Formula	Space group	Functional	Result
rhombohedral V2Mn3CoGa2	R3m, rhombohedral	r2SCAN+SOC	orbital moments (spins along c, Co) 0.068 μB; orbital moments (spins along a, Co) 0.083 μB
tetragonal Zr2MnGa8	P4/mmm, tetragonal	r2SCAN+SOC	orbital moments (spins along c, Zr) 0.000 μB
cubic VFe2Ru	F-43m, cubic	r2SCAN+SOC	orbital moments (spins along a, V) -0.023 μB; orbital moments (spins along a, Ru) 0.025 μB
rhombohedral SrSc2Ni9	R-3m, rhombohedral	r2SCAN+SOC	orbital moments (spins along c, Sc) -0.002 μB; orbital moments (spins along a, Sc) -0.002 μB
trigonal KTlRhF6	P312, trigonal	r2SCAN+SOC	orbital moments (spins along c, Rh) 0.051 μB; orbital moments (spins along c, F) 0.004 μB; orbital moments (spins along [1 −1 0], Rh) 0.051 μB; orbital moments (spins along [1 −1 0], F) 0.004 μB
trigonal Cs2FeCuH6	P-3m1, trigonal	r2SCAN+SOC	orbital moments (spins along [0.50 1 0.96], Fe) 0.029 μB; orbital moments (spins along a, Fe) 0.009 μB
tetragonal Ti4CoRh	P4/mmm, tetragonal	r2SCAN+SOC	orbital moments (spins along c, Co) 0.037 μB; orbital moments (spins along a, Co) 0.039 μB
CsScCrCl6	C2	r2SCAN+SOC	orbital moments (spins along [1 0 −0.62], Cr) -0.030 μB
monoclinic Ni5Rh2Cu2	C2/m, monoclinic	r2SCAN+SOC	orbital moments (spins along b, Cu) 0.002 μB
orthorhombic KCeNiS3	Cmcm, orthorhombic	r2SCAN+SOC	orbital moments (spins along c, Ce) -0.110 μB; orbital moments (spins along c, Ni) 0.092 μB; orbital moments (spins along a, Ce) -0.113 μB; orbital moments (spins along a, Ni) 0.065 μB
CuV4Se8	F-43m	r2SCAN+SOC	orbital moments (spins along a, Cu) 0.006 μB; orbital moments (spins along a, V) -0.022 μB
Hf3Mn2Cu	P4/mmm	r2SCAN+SOC	orbital moments (spins along c, Mn) -0.067 μB; orbital moments (spins along a, Mn) -0.029 μB
tetragonal Ti4CoZn	P4/mmm, tetragonal	r2SCAN+SOC	orbital moments (spins along c, Co) 0.036 μB; orbital moments (spins along a, Co) 0.038 μB
orthorhombic VCoPt	Cmcm, orthorhombic	r2SCAN+SOC	orbital moments (spins along b, Co) 0.075 μB; orbital moments (spins along c, V) -0.012 μB
tetragonal Sc3CoPd2	P4/mmm, tetragonal	r2SCAN+SOC	orbital moments (spins along c, Co) 0.044 μB; orbital moments (spins along c, Pd) 0.001 μB; orbital moments (spins along a, Co) 0.048 μB; orbital moments (spins along a, Pd) 0.005 μB
orthorhombic Hf2Co3	Cmce, orthorhombic	r2SCAN+SOC	orbital moments (spins along c, Hf) -0.002 μB
tetragonal Ta4FeSi	P4/mcc, tetragonal	r2SCAN+SOC	orbital moments (spins along c, Ta) -0.002 μB; orbital moments (spins along c, Fe) 0.085 μB; orbital moments (spins along a, Fe) 0.035 μB
K2TcBr5Cl	I4mm	r2SCAN+SOC	orbital moments (spins along c, Cl) 0.000 μB; orbital moments (spins along [1 −1 0], Cl) 0.003 μB
monoclinic Cu5Cr2O2(PO4)4	C2/m, monoclinic	r2SCAN+SOC	orbital moments (spins along [0.16 0 1], Cr) -0.026 μB; orbital moments (spins along b, Cr) -0.025 μB
hexagonal Nb2Fe3Rh	P6_3/mmc, hexagonal	r2SCAN+SOC	orbital moments (spins along a, Nb) -0.004 μB; orbital moments (spins along a, Fe) 0.054 μB
tetragonal Sc5Co2PtIn2	P4/mbm, tetragonal	r2SCAN+SOC	orbital moments (spins along c, Co) 0.029 μB; orbital moments (spins along a, Co) 0.034 μB
tetragonal Cr3PdN	P-4m2, tetragonal	r2SCAN+SOC	orbital moments (spins along c, Pd) -0.001 μB; orbital moments (spins along a, Pd) 0.002 μB
MgFeRhIr	F-43m	r2SCAN+SOC	orbital moments (spins along a, Mg) 0.003 μB; orbital moments (spins along a, Fe) 0.073 μB; orbital moments (spins along a, Rh) 0.022 μB; orbital moments (spins along a, Ir) 0.043 μB
orthorhombic NiCu	Pmmn, orthorhombic	r2SCAN+SOC	orbital moments (spins along a, Ni) 0.056 μB; orbital moments (spins along b, Ni) 0.045 μB
monoclinic KLiMn2Si4O12	C2/m, monoclinic	r2SCAN+SOC	orbital moments (spins along [301], Mn) -0.020 μB
tetragonal ScCoNi2C	P4/mmm, tetragonal	r2SCAN+SOC	orbital moments (spins along c, Co) 0.043 μB; orbital moments (spins along c, Ni) 0.008 μB; orbital moments (spins along c, C) -0.001 μB; orbital moments (spins along a, Sc) -0.003 μB
monoclinic K2CuF8	C2/m, monoclinic	r2SCAN+SOC	orbital moments (spins along [0.53 0 1], Cu) 0.008 μB; orbital moments (spins along [3 0 −2], Cu) 0.039 μB
orthorhombic ScCoZn2	Cmcm, orthorhombic	r2SCAN+SOC	orbital moments (spins along a, Sc) 0.001 μB; orbital moments (spins along a, Co) 0.051 μB
rhombohedral Sc2Co3Ni	R-3m, rhombohedral	r2SCAN+SOC	orbital moments (spins along c, Sc) -0.004 μB; orbital moments (spins along c, Co) 0.061 μB; orbital moments (spins along a, Co) 0.058 μB
orthorhombic Sc3Co	Cmcm, orthorhombic	r2SCAN+SOC	orbital moments (spins along c, Co) 0.040 μB
cubic HfCo4Cu	F-43m, cubic	r2SCAN+SOC	orbital moments (spins along a, Hf) -0.025 μB; orbital moments (spins along a, Co) 0.088 μB; orbital moments (spins along a, Cu) 0.005 μB
orthorhombic Ni5Rh6Cu	Immm, orthorhombic	r2SCAN+SOC	orbital moments (spins along b, Cu) 0.004 μB